Computed values

- AuV2F3 (I4/mmm): r²SCAN+U net magnetic moment 0.00 μB per formula unit
- V2O3 (Ibca): r²SCAN+U (remark: the magnetic order is undecided) net magnetic moment 0.00 μB per formula unit
- O3-NaCrO2 (R-3m): DFT (PBE) (remark: other calculations of this phase find no net moment) net magnetic moment 3.0 μB per formula unit
- MoLiCs2F6 (Fm-3m): mBEEF (remark: other calculations of this phase find no net moment) net magnetic moment 3.0 μB per formula unit
- RhSmO3 (P2_1/m): r²SCAN+rVV10 (remark: 4f moments left out) net magnetic moment 0.00 μB per formula unit
- ZrMnO3 (R3c): r²SCAN+U net magnetic moment 0.00 μB per formula unit
- AgOF (P-1): r2SCAN meta-GGA net magnetic moment 0.00 μB per formula unit
- Ru2DyGe2 (I4/mmm): r2SCAN meta-GGA (remark: 4f moments left out) net magnetic moment 0.00 μB per formula unit
- NaInCl3 (R3): r2SCAN meta-GGA net magnetic moment 0.00 μB per formula unit
- CoIrTi2 (R-3m): DFT (PBEsol) net magnetic moment 0.00 μB per formula unit
- ClOF3 (Cm): r2SCAN meta-GGA net magnetic moment 0.00 μB per formula unit
- FeScSe3 (Fmm2): r²SCAN+rVV10 net magnetic moment 0.00 μB per formula unit
- AlScN2 (R-3m): r2SCAN meta-GGA net magnetic moment 0.00 μB per formula unit
- Rb3Mn2F9 (P63/mmc): PBE+U (remark: another spin order may be lower) net magnetic moment 7.99 μB per formula unit
- Ba6La3Cu6Ta3O25 (Cmmm): r²SCAN+U net magnetic moment 0.00 μB per formula unit
- CaSrBr4 (P2/c): optB86b-vdW net magnetic moment 0.00 μB per formula unit
- skippenite (Bi2TeSe2) (R-3m): rev-vdW-DF2 net magnetic moment 0.00 μB per formula unit
- Cu3Si2AsSe4 (Cm): HSE06 hybrid DFT net magnetic moment 0.00 μB per formula unit
- Li4BrCl3 (I-42m): r²SCANh net magnetic moment 0.00 μB per formula unit
- Bi3Rh4Mn4Sb (P-43m): mBEEF (remark: another spin order may be lower) net magnetic moment 15.66 μB per formula unit
- ScZnCsSe2S (Cmcm): r2SCAN meta-GGA net magnetic moment 0.00 μB per formula unit
- VW3 (Fm-3m): r2SCAN meta-GGA net magnetic moment 0.00 μB per formula unit
- SbVSe4 (P-6m2): PBE+D2 (remark: another spin order may be lower) net magnetic moment 0.90 μB per formula unit
- tetragonal Pb2CsCl5 (I4/mcm): r²SCAN+rVV10 net magnetic moment 0.00 μB per formula unit
- PbBaF6 (R-3m): r2SCAN meta-GGA net magnetic moment 0.00 μB per formula unit
- Mo2SiO5 (R-3c): r2SCAN meta-GGA net magnetic moment 0.00 μB per formula unit
- Ni5GeO4(BO3)2 (Pmc21): r²SCAN+U net magnetic moment 2.00 μB per formula unit
- 2H-VS2 (P6_3/mmc): LDA (VWN) net magnetic moment 0.31 μB per formula unit
- Sc2LiSi2 (P4/mbm): DFT (PBE) net magnetic moment 0.00 μB per formula unit
- Ga3Sc2N5 (P3m1): r2SCAN meta-GGA (remark: the magnetic order is undecided) net magnetic moment 0.06 μB per formula unit
- Bi3Sn2Ag (Imm2): r²SCAN+rVV10 net magnetic moment 0.00 μB per formula unit
- SmPrO3 (P3m1): HSE06 hybrid DFT (remark: another spin order may be lower) net magnetic moment 7.0 μB per formula unit